First-principles data

## Y2ScInS6 (R3), Sn-for-In substitution
r²SCAN with HSE06 band edges results
(1+/0) CTL above the VBM: 1.72 eV
(1+/0) CTL below the CBM: 0.93 eV
(0/1-) CTL above the VBM: 1.75 eV
(0/1-) CTL below the CBM: 0.90 eV